Crystal & Symmetry & Functional & Volume of the unit cell [Å³] & Number of atoms in the cell & Volume per atom [Å³] \\
\hline
rubidium potassium oxide (Rb3KO2) & P-4m2 & WC & 144.8 & 6 & 24.14 \\